First-principles data

formula & symmetry & functional & remark & result \\
\hline
monoclinic CuMnTe$_4$ & P2$_1$/c & r2SCAN+rVV10 & - & cell volume (Z = 2) 304.6 Å³ \\
ZrNi3 & R-3m & DFT-PBE & - & unit cell volume (hexagonal axes, Z = 9) 474.5 Å³ \\
orthorhombic RuNiAl$_2$ & Cmmm & DFT-PBEsol & - & cell volume V (16 atoms) 199.6 Å³ \\
wurtzite AlP & P6$_3$mc & DFT (LDA) & - & conventional cell volume 80.63 Å³; number of formula units Z 2 \\
Na32PdO15 & P4/mmm & DFT (r2SCAN) & - & unit-cell volume 695.5 Å³; number of formula units Z 1 \\
monoclinic SrScCuTe$_3$ & P2$_1$/m & hybrid DFT (HSE06) & - & unit cell volume 347.9 Å³; number of atoms in the cell 12; volume per atom 28.99 Å³ \\
orthorhombic InGa$_4$Sb$_5$ & Imm2 & DFT-PBEsol & - & unit cell volume (20 atoms) 594.0 Å³ \\
tetragonal TiVZn$_6$ & P4/mmm & DFT (r2SCAN) & - & unit cell volume 112.3 Å³; number of formula units Z 1; volume per atom 14.03 Å³ \\
tetragonal Ga$_2$NAs & P$\bar{4}$m2 & hybrid DFT (HSE06) & - & unit cell volume 130.7 Å³; number of atoms in the cell 8 \\
rhombohedral Li$_3$Sm$_3$ZrSe$_8$ & R$\bar{3}$m & r2SCAN+rVV10 & - & conventional cell volume (hexagonal axes, Z = 3) 1109 Å³ \\
monoclinic NiPt$_2$Fe$_3$ & C2/m & DFT-PBE & - & unit cell volume (12 atoms) 159.0 Å³ \\
rhombohedral Al$_8$BC$_5$ & R$\bar{3}$m & DFT-PBEsol & - & conventional cell volume (hexagonal axes) 496.1 Å³; number of formula units Z 3 \\
LiMgB & P63/mmc & DFT (r2SCAN) & - & cell volume V (12 atoms) 178.2 Å³ \\
tetragonal Ta$_5$Mn$_4$Co & P4/mmm & hybrid DFT (HSE06) & - & cell volume V (10 atoms) 142.4 Å³ \\
Li2BiNbO6 & R3 & PET-OMat-S (machine-learned potential) & - & volume of the unit cell (hexagonal axes, 30 atoms) 347.2 Å³; volume per atom 11.57 Å³ \\
tetragonal IrCo$_2$Al & P4/mmm & DFT-PBE & - & cell volume 49.08 Å³; number of atoms in the cell 4; volume per atom 12.27 Å³ \\
monoclinic CaHfTa$_2$O$_8$ & P2 & optB88-vdW & - & volume of the unit cell (12 atoms) 150.3 Å³ \\
cubic LaNi$_7$O$_{12}$ & Im$\bar{3}$ & DFT-PBEsol & doubtful & unit-cell volume 365.7 Å³; number of formula units Z 2; volume per atom 9.143 Å³ \\
tetragonal LiIn$_2$AsS$_2$ & I$\bar{4}$m2 & optB88-vdW & - & unit cell volume (Z = 2) 305.6 Å³ \\
tetragonal Lu$_2$NbVO$_8$ & I$\bar{4}$m2 & SCAN+rVV10 & - & unit-cell volume (Z = 2) 317.6 Å³; volume per atom 13.23 Å³ \\
rock-salt SnTe & Fm-3m & PET-OMAD-S (machine-learned potential) & - & unit cell volume 247.8 Å³; number of formula units Z 4; volume per atom 30.97 Å³ \\
tetragonal Sc$_2$V$_2$CoCu & P4/mmm & DFT-PBEsol & - & unit cell volume 89.43 Å³; number of atoms in the cell 6 \\
rhombohedral Pb$_2$GeSi$_7$ & R3m & DFT-PBEsol & - & cell volume (hexagonal axes, 30 atoms) 708.8 Å³ \\
PbCd5Te2S4 & P1 & PET-OMAD-S (machine-learned potential) & - & cell volume V 347.1 Å³; number of atoms in the cell 12 \\